rubidium ferrite (Pna2_1), element: Fe / r2SCAN, contact part / Fermi contact hyperfine field at Fe: 31.5 T